Calculated properties

Q: What does r2SCAN, from the Fermi surface give for ErWC2 (Pnma)?
A: The direction-averaged plasma frequency is 3.32 eV.

Q: What does r2SCAN, from the Fermi surface give for B4Ti3 (Immm)?
A: The direction-averaged plasma frequency is 4.03 eV.

Task: estimate the r2SCAN, from the Fermi surface result for B4Ta3Ti (Pmm2).
Answer: direction-averaged plasma frequency 3.97 eV

Task: estimate the r2SCAN, from the Fermi surface result for F6Ga2K (F-43m).
Answer: direction-averaged plasma frequency 2.88 eV

Q: What does r2SCAN+rVV10, from the Fermi surface give for GaSn3Sr4 (Pmm2)?
A: The direction-averaged plasma frequency is 2.10 eV.

Q: What does r2SCAN, from the Fermi surface give for CHf2N (I4_1/amd)?
A: The direction-averaged plasma frequency is 6.24 eV.

Q: What does r2SCAN+rVV10, from the Fermi surface give for PtRb4 (Cmcm)?
A: The direction-averaged plasma frequency is 2.68 eV.

Task: estimate the r2SCAN, from the Fermi surface result for BaO12Ta8 (R-3).
Answer: direction-averaged plasma frequency 1.99 eV

Task: estimate the r2SCAN, from the Fermi surface result for GaTa (Cmcm).
Answer: direction-averaged plasma frequency 3.37 eV

Q: What does r2SCAN, from the Fermi surface give for BaNb3S6 (P-62m)?
A: The direction-averaged plasma frequency is 1.95 eV.

Q: What does r2SCAN, from the Fermi surface give for Ba4Bi3O12Sr (Im-3m)?
A: The direction-averaged plasma frequency is 1.83 eV.